DFT results

DFT (r2SCAN) gives Sc$_3$RuGe$_3$ in C2/m, No. 12 a real part of the dielectric function at 633 nm of 7.3 and an ε$_2$ at 633 nm of 14. DFT (r2SCAN) predicts that RhPdAl$_2$ in P4/mmm, No. 123 has a real part of the dielectric function at 633 nm of -4.2 and an ε$_2$ at 633 nm of 7.6. DFT (r2SCAN) predicts that Cu3Ag2Ga8 in P2/m has a real part of the dielectric function at 633 nm of -23 and an ε$_2$ at 633 nm of 30. DFT (r2SCAN) predicts that La$_2$PdGe$_3$ in Imm2, No. 44 has a real part of the dielectric function at 633 nm of 5.0 and an ε$_2$ at 633 nm of 17. DFT (r2SCAN) gives CaZn$_4$Sn$_3$ in P4/mmm, No. 123 a real part of the dielectric function at 633 nm of 1.7 and an ε$_2$ at 633 nm of 22. DFT (r2SCAN) gives SrHfCu4Al2 in P-6m2 a real part of the dielectric function at 633 nm of 0.08 and an ε$_2$ at 633 nm of 15. DFT (r2SCAN) gives Zr3Ni in P4/mmm a real part of the dielectric function at 633 nm of -11 and an ε$_2$ at 633 nm of 24. DFT (r2SCAN) gives CaAsP$_2$ in P$\bar{1}$, No. 2 a real part of the dielectric function at 633 nm of 14 and an ε$_2$ at 633 nm of 7.0. DFT (r2SCAN) gives BaSrF$_2$ in R$\bar{3}$m, No. 166 a real part of the dielectric function at 633 nm of -0.48 and an ε$_2$ at 633 nm of 3.5. r2SCAN+rVV10 predicts that Bi (elemental bismuth) in Cmcm, No. 63 has a real part of the dielectric function at 633 nm of -18 and an ε$_2$ at 633 nm of 12. DFT (r2SCAN) predicts that CsCl-type YbPd has a real part of the dielectric function at 633 nm of -13 and an ε$_2$ at 633 nm of 11. DFT (r2SCAN) predicts that Co$_2$Ni$_9$Ga in P4/mmm, No. 123 has a real part of the dielectric function at 633 nm of -13 and an ε$_2$ at 633 nm of 24.